formula & symmetry & case & method & result \\
\hline
ZnCr2O4 & Fd-3m & - & PBE & site magnetic moment (max.) 2.34 μ_B; μ$_{0M}$ 0.00 T; energy change from FM to the most stable non-FM ordering -64 meV per magnetic atom \\
InBN$_2$ & P$\bar{4}$m2 & (001) in-plane biaxial strain of -1% & PBEsol & calculated band gap E$_g$ 0.74 eV \\